At the r²SCAN+rVV10 level, a-(Ta2O5)0.76(Bi2O3)0.24 (remark: a learned potential made the glass) shows a harmonic heat capacity (500 K) of 0.323 J/(g K) and a harmonic heat capacity (600 K) of 0.334 J/(g K).